Formula	Symmetry	Functional	Wavenumber of the lowest-lying optical phonon at the Brillouin zone centre (negative if imaginary) [1/cm]
Ge3C	P-3m1, No. 164	GFN1-xTB (tight binding)	41.56
ScZrRuPt	F-43m, No. 216	DFT-LDA	114.3